shandite-type Ni3S2Sn2; PBEsol; volume of the conventional unit cell (hexagonal axes, Z = 3): 331.7 Å³
BiCdPbSb (space group I212121); PET-OMat-S (machine-learned potential); volume of the conventional unit cell: 634.7 Å³; number of formula units Z: 4